Simulation summary

We ran PBEsol on Ga$_{2}$Mn$_{2}$Y in #139 (remark: not the ground state) and found that its volume is 16.6 Å³/atom. We ran HSE06 on BeBaSiO$_{4}$ in #8 and found that its volume is 13.7 Å³/atom. We ran HSE06 on Al$_{2}$CuAgS$_{4}$ in #121 and found that its volume is 19.9 Å³/atom. When BeCd$_{5}$S$_{3}$Te$_{3}$ in #8 is calculated with PET-OMat-S+D3(BJ) (machine-learned potential), the volume is 27.2 Å³/atom. When BeMg2CdTe4 in Cm is calculated with PET-OMAD-S (machine-learned potential), the volume is 30.4 Å³/atom. We ran r2SCAN+rVV10 on ordered Ba$_{0.5}$Sr$_{0.5}$SbAs in #6 and found that its volume is 30.4 Å³/atom. We ran r2SCAN on Sc6MnGa5 in Immm and found that its volume is 18.7 Å³/atom. When Ba2Bi2S7 in Imma is calculated with MACE-MPA-0 (machine-learned potential), the volume is 28.8 Å³/atom.